Calculated properties

Task: estimate the MACE-MPA-0 (machine-learned potential) result for WSn2 (P6_222).
Answer: cell volume 173.9 Å³ and number of formula units Z 3

Q: What does rMS-RPBEl give for KCd2InSe2S2 (Fmm2) (remark: doubtful: it relaxed to a cell whose proportions differ from the given one's by over 8%)?
A: The unit cell volume (32 atoms) is 982.1 Å³.

Q: What does DFT-r2SCAN give for Pt7Sn (Fm-3m)?
A: The volume of the unit cell (Z = 4) is 505.6 Å³.

Q: What does r²SCAN+rVV10 give for CsInSBr2 (Cm)?
A: The unit cell volume (20 atoms) is 677.6 Å³.

Task: estimate the MS2 result for LiBH4 (Pnma).
Answer: cell volume 202.1 Å³ and number of formula units Z 4

Q: What does DFT-r2SCAN give for Nb2Ir2In (P4/mbm)?
A: The unit cell volume is 174.6 Å³ and the number of formula units Z is 2.

Task: estimate the DFT-r2SCAN result for CrNiRh (Cmmm).
Answer: volume of the unit cell (Z = 12) 452.2 Å³

Q: What does DFT (LDA) give for MnGeSSe (Pmn21)?
A: The unit cell volume is 148.0 Å³, the number of formula units Z is 2 and the volume per atom is 18.50 Å³.

Q: What does r²SCAN+D3(BJ) give for BaZnOSe (P6_3mc)?
A: The volume of the conventional unit cell is 181.2 Å³ and the number of formula units Z is 2.

Task: estimate the DFT-HSE06 result for BiInO3 (Pna21).
Answer: cell volume V 283.6 Å³, number of formula units Z 4 and volume per atom 14.18 Å³

Q: What does SevenNet-0 (machine-learned potential) give for CaZrPbO5 (P-1)?
A: The unit-cell volume (16 atoms) is 234.4 Å³.

Q: What does r²SCAN+rVV10 give for Bi2SeS2 (R-3m)?
A: The volume of the unit cell (hexagonal axes) is 407.9 Å³ and the number of formula units Z is 3.

Q: What does DFT-r2SCAN give for BaHgTl (P63/mmc)?
A: The unit cell volume is 199.8 Å³ and the number of atoms in the cell is 6.

Task: estimate the WC result for TiWGe2 (Pmm2).
Answer: cell volume V (4 atoms) 62.29 Å³

Q: What does DFT-r2SCAN give for FePtGa2 (P4/mmm) (remark: doubtful: it relaxed to a cell whose proportions differ from the given one's by over 8%)?
A: The unit cell volume (Z = 1) is 55.96 Å³ and the volume per atom is 13.99 Å³.

Task: estimate the DFT-r2SCAN result for TaW (Fd-3m).
Answer: unit cell volume 268.2 Å³ and number of formula units Z 8

Q: What does PET-OMAD-S (machine-learned potential) give for BaMg2AgIn (Fmm2)?
A: The volume of the conventional unit cell is 549.1 Å³, the number of atoms in the cell is 20 and the volume per atom is 27.46 Å³.

Task: estimate the DFT-r2SCAN result for hexagonal tricobalt nitride (remark: doubtful).
Answer: conventional cell volume 76.11 Å³ and number of atoms in the cell 8

Task: estimate the DFT-PBEsol result for MgCdZnTe3 (Imm2).
Answer: unit cell volume (12 atoms) 380.8 Å³ and volume per atom 31.74 Å³

Task: estimate the DFT-PBEsol result for Ba2CuIn (Fm-3m).
Answer: volume of the unit cell 526.4 Å³ and number of atoms in the cell 16

Task: estimate the rVV10 result for ZrTi2SSe5 (Cm).
Answer: volume of the unit cell (Z = 2) 418.6 Å³

Task: estimate the SevenNet-l3i5 (machine-learned potential) result for Y4As2S3 (P-6m2).
Answer: unit cell volume (9 atoms) 231.6 Å³ and volume per atom 25.73 Å³

Q: What does SevenNet-0 (machine-learned potential) give for NiCu4Al2 (Cm)?
A: The unit-cell volume is 172.2 Å³ and the number of atoms in the cell is 14.

Task: estimate the DFT-PBEsol result for ZnInGaZrN4 (Pm).
Answer: conventional cell volume (Z = 1) 107.6 Å³

Q: What does DFT-r2SCAN give for Mg3BN3 (magnesium boron nitride) (P4/mmm)?
A: The cell volume (Z = 1) is 74.63 Å³ and the volume per atom is 10.66 Å³.

Q: What does DFT-PBEsol give for LuAlH4F2 (I4/mmm)?
A: The conventional cell volume is 221.9 Å³ and the number of atoms in the cell is 16.

Q: What does r²SCAN+rVV10 give for Li3Ba4ZrSi4 (P-42m)?
A: The volume of the conventional unit cell is 333.5 Å³ and the number of formula units Z is 1.

Q: What does DFT-PBEsol give for Sc3InN4 (R-3m)?
A: The volume of the unit cell (hexagonal axes) is 275.9 Å³ and the number of formula units Z is 3.

Q: What does DFT-r2SCAN give for Ba2LaNbO6 (C2/m)?
A: The conventional cell volume (20 atoms) is 323.8 Å³.

Q: What does DFT-r2SCAN give for Sn6Ge5C (P3m1)?
A: The volume of the conventional unit cell (Z = 1) is 318.4 Å³.

Task: estimate the r²SCAN+rVV10 result for Fr2AgPuBr6 (Fm-3m).
Answer: volume of the unit cell 1449 Å³ and number of formula units Z 4

Q: What does BEEF-vdW give for Li2O (lithium oxide) (Fm-3m)?
A: The cell volume is 100.6 Å³ and the number of formula units Z is 4.